Computed values

Boltzmann transport at a constant relaxation time (r²SCAN's bands fitted to HSE06's, with spin-orbit coupling) predicts that wurtzite mercury(II) telluride [P6₃mc, hexagonal] has a p-type PF_max (300 K, τ = 10 fs) of 3.5 μW/(cm K²), a maximum p-type power factor along the best axis at 300 K (τ = 10 fs) of 3.9 μW/(cm K²), a thermopower of the undoped material at 300 K of -74 μV K⁻¹, a conductivity effective mass at a hole concentration of 10²⁰ cm⁻³ and 300 K of 0.66 m₀, a CRTA Seebeck coefficient α at a p-type carrier density of 10²⁰ cm⁻³ and 300 K of 90 μV K⁻¹ and a peak σS² along the most favourable axis relative to σS² along the least favourable axis at equal p-type doping (300 K) of 1.2.